crystal; symmetry; theory; result
cobalt nickel silicide Co4NiSi10; Immm; GGA-PBEsol; "cell volume V (Z = 2) 379.3 Å³; volume per atom 12.64 Å³"
yttrium platinum aluminum germanide Y2Pt3AlGe4; P-4m2; r²SCAN; unit-cell volume (Z = 1) 182.9 Å³